First-principles data

| Formula | Space group | Theory | Smallest principal plasma frequency [eV] | Largest plasma energy ħω_p along any direction [eV] | Plasma frequency for light polarized along a [eV] | Plasma frequency along the b axis [eV] | Plasma frequency for light polarized along c [eV] | r.m.s. velocity on the Fermi surface [10⁵ m/s] |
|---|---|---|---|---|---|---|---|---|
| FeCoP2 | Pmn21, no. 31 | r²SCAN | 2.41 | 3.87 | 3.87 | 2.41 | 2.92 | 4.16 |